{"formula": "AsTeO5", "sg": "C2/c", "xc": "r2SCAN", "resistivity times mean free path along worst axis [×10⁻¹⁶ Ω m²]": 439}
{"formula": "Hf2Pd9Pt", "sg": "P4/mmm", "xc": "r2SCAN", "resistivity times mean free path along worst axis [×10⁻¹⁶ Ω m²]": 49.2}
{"formula": "Ca2Pd4AuSn3", "sg": "P-4m2", "xc": "r2SCAN", "resistivity times mean free path along worst axis [×10⁻¹⁶ Ω m²]": 30.0}
{"formula": "AuIn3Ga3Ge2", "sg": "P-62m", "xc": "r2SCAN", "resistivity times mean free path along worst axis [×10⁻¹⁶ Ω m²]": 14.0}
{"formula": "Ag4NiF7", "sg": "P-1", "xc": "r²SCAN+U", "resistivity times mean free path along worst axis [×10⁻¹⁶ Ω m²]": 826}
{"formula": "Ba3Mg3Sn8", "sg": "Immm", "xc": "r2SCAN", "resistivity times mean free path along worst axis [×10⁻¹⁶ Ω m²]": 60.6}
{"formula": "Ca8IrIn2", "sg": "C2/m", "xc": "r2SCAN", "resistivity times mean free path along worst axis [×10⁻¹⁶ Ω m²]": 40.2}
{"formula": "La2TiIr4Si3", "sg": "P-4m2", "xc": "r2SCAN", "resistivity times mean free path along worst axis [×10⁻¹⁶ Ω m²]": 57.7}
{"formula": "ZnGa4Al5", "sg": "Pmmm", "xc": "r2SCAN", "resistivity times mean free path along worst axis [×10⁻¹⁶ Ω m²]": 6.07}
{"formula": "W3Mo5", "sg": "Cmmm", "xc": "r2SCAN", "resistivity times mean free path along worst axis [×10⁻¹⁶ Ω m²]": 7.71}
{"formula": "Ni12AlB5", "sg": "Immm", "xc": "r2SCAN", "resistivity times mean free path along worst axis [×10⁻¹⁶ Ω m²]": 21.8}
{"formula": "EuIrGa2", "sg": "Cmcm", "xc": "r2SCAN", "resistivity times mean free path along worst axis [×10⁻¹⁶ Ω m²]": 28.5, "spin polarisation of current [%]": -32}
{"formula": "AgSb2As", "sg": "P4mm", "xc": "r2SCAN", "resistivity times mean free path along worst axis [×10⁻¹⁶ Ω m²]": 16.9}
{"formula": "Fe3Co2", "sg": "R-3m", "xc": "r2SCAN", "resistivity times mean free path along worst axis [×10⁻¹⁶ Ω m²]": 9.20, "spin polarisation of current [%]": 67}
{"formula": "Ca3Mg2Zn", "sg": "P4/mmm", "xc": "r2SCAN", "resistivity times mean free path along worst axis [×10⁻¹⁶ Ω m²]": 13.2}
{"formula": "Mn2CoRu", "sg": "Imm2", "xc": "r2SCAN", "resistivity times mean free path along worst axis [×10⁻¹⁶ Ω m²]": 42.3}